DFT results

At the r2SCAN level, ScPd₂Ni intermetallic (space group P4/mmm, no. 123) (antiferromagnetic order between adjacent (110) planes) (remark: doubtful: it includes the strain energy of another functional's geometry) shows an energy with respect to the ferromagnetically initialized state of 14.04 meV per Ni atom.
At the BLYP level, InNi4 (space group Immm) (no spin) (remark: doubtful: it includes the strain energy of another functional's geometry) shows an energy with respect to the ferromagnetically initialized state of 19.80 meV per Ni atom.